Calculated properties

Ga3AlPSb3 [Cm] (-2% biaxial strain in the (010) plane) was studied in HSE06, where its theoretical E_g^dir equals 0.685 eV. Mg₃Hg₄S₅Se₂ [R3m, No. 160] was studied in MACE-MPA-0 (machine-learned potential) (remark: without LO-TO splitting), where its highest-frequency Γ mode without LO–TO splitting equals 339 1/cm.